Compound; Symmetry; Functional; Number of electrons in occupied 4p states per As atom; Occupied As 4p band center relative to the Fermi level [eV]
MnY6As2; #189; r2SCAN+rVV10; 4.0; -3.43